Computed values

We ran r²SCAN with spin–orbit coupling on free carriers (electrons) in rhombohedral cesium germanium bromide (No. 160) and found that its maximum S²σ/τ at 300 K is 12 ×10¹⁰ W/(m K² s), its maximum S²σ/τ at 600 K is 45 ×10¹⁰ W/(m K² s) and its maximum S²σ/τ at 900 K is 90 ×10¹⁰ W/(m K² s).